Compound & Symmetry & Theory & Result \\
\hline
V$_{2}$MgO$_{4}$ & #88 & r²SCAN+U & magnetic moment 0.00 μB per formula unit \\
Ag7Hf6F31 & R-3 & r²SCAN0 & net magnetic moment 0.00 μB/formula unit \\